At the r2SCAN meta-GGA level, T′-phase La2CuO4 ((100)-plane biaxial strain: -2.25%, cell clamped out of plane) shows a lowest optical phonon at the zone centre (negative if imaginary) of 133.5 cm⁻¹.
According to r2SCAN meta-GGA, orthorhombic Rb2NaInO3 [Cmme, orthorhombic] has an energy above hull of 26 meV/atom, a cohesive energy of 3.48 eV/atom and a density of 4.37 g/cm³.
At the HSE06 hybrid DFT level, trigonal Bi2O2S [P-3m1, trigonal] shows a lattice constant a of 3.953 Å, a lattice constant c of 6.768 Å, a density of 8.738 g/cm³, a mean distance to the nearest neighbour of 2.442 Å, a shortest distance from Bi to its first shell of neighbours of 2.313 Å and a longest distance from Bi to its first shell of neighbours of 2.382 Å.
According to DFT (PBEsol), Sb_Al in 3C-AlN (substitution level 1/27) (remark: doubtful) has a net spin moment of the cell of 0.444 μB and a largest spin moment on one atom of 0.061 μB.